- trigonal Al2Co6IrNi3 (space group P3m1, trigonal): DFT (r2SCAN) density of states within about 0.4 eV of the Fermi level 0.865 states/eV per atom, spin polarisation near the Fermi level -58.02 %, largest spin moment on one atom 1.989 μB
- YIrAgAl5 (space group C2/m), +1% uniaxial strain along [010]: r²SCAN+D3(BJ) density of states within about 0.4 eV of the Fermi level 0.308 states/eV per atom, energy relative to the unstrained cell 0.741 meV/atom, uniaxial stress, positive in tension 1.228 GPa
- trigonal MoN (space group P3m1, trigonal), substitutional Br on the N site, 1-in-18 replacement: DFT (r2SCAN) density of states within about 0.4 eV of the Fermi level 0.544 states/eV per atom
- triclinic O9YZr4 (space group P1, triclinic), substitutional S on the O site (site 4 of 9), 11.1% S-doped: hybrid DFT (HSE06) density of states within about 0.4 eV of the Fermi level 0.183 states/eV per atom
- hexagonal Au3SrZn2 (space group P6/mmm, hexagonal), substitutional Li on the Zn site, 25% Li-doped: hybrid DFT (HSE06) (remark: doubtful) density of states within about 0.4 eV of the Fermi level 0.308 states/eV per atom
- Ir2Pt2Ni3Al7 (space group P4/mmm): DFT (LDA) density of states within about 0.4 eV of the Fermi level 0.331 states/eV per atom
- NaCl-type NpTe, substitutional Y on the Np site, 1-in-16 replacement: DFT (LDA) density of states within about 0.4 eV of the Fermi level 3.404 states/eV per atom, spin polarisation near the Fermi level 85.54 %, net spin moment of the cell 66.13 μB, largest spin moment on one atom 3.866 μB
- hexagonal Cu4Ga6La (space group P-6m2, hexagonal): hybrid DFT (HSE06) density of states within about 0.4 eV of the Fermi level 0.268 states/eV per atom
- trigonal MoS8Ta2W (space group P3m1, trigonal), neutral antisite Mo on the Ta sublattice (site 1 of 2), 48-site supercell: HSE06+D3(BJ) density of states within about 0.4 eV of the Fermi level 0.238 states/eV per atom
- monoclinic NiPd2PtSi2 (space group P2_1/m, monoclinic), 4:4 superlattice: DFT (r2SCAN) (remark: doubtful: the k-mesh, or the interpolation on it, may be too coarse) density of states within about 0.4 eV of the Fermi level 0.211 states/eV per atom
- monoclinic O5Sc6 (space group C2/m, monoclinic): hybrid DFT (HSE06) density of states within about 0.4 eV of the Fermi level 0.384 states/eV per atom
- cubic Sc4SeTe3 (space group Pm-3m, cubic): DFT (LDA) density of states within about 0.4 eV of the Fermi level 0.817 states/eV per atom
- tetragonal Hf3Si2 (space group P4/mbm, tetragonal), substitutional Sn on the Si site, 1-in-12 replacement: AM05 density of states within about 0.4 eV of the Fermi level 0.669 states/eV per atom
- tetragonal CoGa4Ge4Ni3 (space group I-42m, tetragonal): DFT (r2SCAN) density of states within about 0.4 eV of the Fermi level 0.459 states/eV per atom, highest zone-centre vibration of the computed cell 268.9 cm⁻¹, energy of mixing from CoGaGe and NiGaGe in the P4/nmm structure 14.26 meV/atom
- tetragonal Au4InSi3Sr2 (space group P-4m2, tetragonal): SCAN density of states within about 0.4 eV of the Fermi level 0.367 states/eV per atom
- trigonal Al2C4Mo3Nb3 (space group P3m1, trigonal), neutral Al self-interstitial, 48-site supercell: optB88-vdW (remark: doubtful: the cells may differ in a second way, such as a distortion that only some of them made, so their differences needn't come from the stated change) density of states within about 0.4 eV of the Fermi level 0.536 states/eV per atom
- CaAu2 (space group Imma), neutral Au vacancy, 24-atom cell: r²SCAN+D4 density of states within about 0.4 eV of the Fermi level 0.314 states/eV per atom
- orthorhombic MgRhY (space group Pnma, orthorhombic): TM density of states within about 0.4 eV of the Fermi level 0.535 states/eV per atom
- orthorhombic Fe12Zr (space group Immm, orthorhombic), neutral N at an interstitial site, 26-site supercell: r²SCAN+rVV10 density of states within about 0.4 eV of the Fermi level 0.508 states/eV per atom, spin polarisation near the Fermi level -31.63 %, net spin moment of the cell 60.87 μB, largest spin moment on one atom 2.904 μB
- trigonal HfS4Se6Ti4 (space group P3m1, trigonal), substitutional Sb on the Ti site (site 2 of 4), 6.25% Sb-doped: rVV10 density of states within about 0.4 eV of the Fermi level 0.377 states/eV per atom
- orthorhombic LaSSb (space group Pmmn, orthorhombic), keeping the LaAsS lattice: vdW-DF3-opt2 (remark: doubtful) density of states within about 0.4 eV of the Fermi level 0.102 states/eV per atom
- monoclinic PdPtSe3Te (space group Pc, monoclinic): hybrid DFT (HSE06) density of states within about 0.4 eV of the Fermi level 0.130 states/eV per atom
- orthorhombic N4Nb2VZr (space group Pmm2, orthorhombic), substitutional Sb on the Nb site (site 1 of 2), 12.5% Sb-doped: hybrid DFT (HSE06) density of states within about 0.4 eV of the Fermi level 0.267 states/eV per atom
- rhombohedral Ni3O2Se4 (space group R3, rhombohedral): optB88-vdW density of states within about 0.4 eV of the Fermi level 0.673 states/eV per atom
- monoclinic Au8BaCu4 (space group C2/m, monoclinic), neutral antisite Au on the Cu sublattice, 26-site supercell: hybrid DFT (HSE06) (remark: doubtful) density of states within about 0.4 eV of the Fermi level 0.198 states/eV per atom
- orthorhombic Al4CoLa (space group Cmcm, orthorhombic): DFT (LDA) density of states within about 0.4 eV of the Fermi level 0.455 states/eV per atom
- cubic AlFeHfPt (space group F-43m, cubic), neutral vacant Hf site, 32-site supercell: hybrid DFT (HSE06) density of states within about 0.4 eV of the Fermi level 0.378 states/eV per atom, spin polarisation near the Fermi level 6.17 %, net spin moment of the cell 14.27 μB, largest spin moment on one atom 2.781 μB
- monoclinic CoCr2Ir2Ni (space group Pm, monoclinic), 1:1 superlattice: DFT (r2SCAN) density of states within about 0.4 eV of the Fermi level 0.937 states/eV per atom
- tetragonal CoNi12Rh3 (space group P4/mmm, tetragonal): hybrid DFT (HSE06) density of states within about 0.4 eV of the Fermi level 0.391 states/eV per atom, spin polarisation near the Fermi level -51.84 %, largest spin moment on one atom 2.278 μB
- trigonal NbSe8Sn2Ti (space group P3m1, trigonal), (0001) in-plane biaxial strain of -3%: OFR2 density of states within about 0.4 eV of the Fermi level 0.288 states/eV per atom
- cubic GaLa3O (space group Pm-3m, cubic): hybrid DFT (HSE06) density of states within about 0.4 eV of the Fermi level 0.499 states/eV per atom
- monoclinic Cu4STe2 (space group P2_1/m, monoclinic), neutral N at an interstitial site, 28-site supercell: vdW-DF-cx density of states within about 0.4 eV of the Fermi level 0.484 states/eV per atom